DFT results

| crystal | space group | case | theory | result |
|---|---|---|---|---|
| MgSiO3 | Pbca | Mg vacancy, site 8c at 0.14 0.12 0.51 | HSE06 | transition level above valence band (0/-1) 1.34 eV; transition level below conduction band (0/-1) 5.43 eV; transition level above valence band (-1/-2) 1.84 eV; transition level below conduction band (-1/-2) 4.93 eV |
| HfOS | No. 198 | interstitial Hf | HSE06 | transition level above valence band (+4/+3) 1.13 eV; transition level below conduction band (+4/+3) 2.88 eV; transition level above valence band (+3/+2) 2.03 eV; transition level below conduction band (+3/+2) 1.99 eV; transition level above valence band (+2/+1) 2.97 eV; transition level below conduction band (+2/+1) 1.05 eV |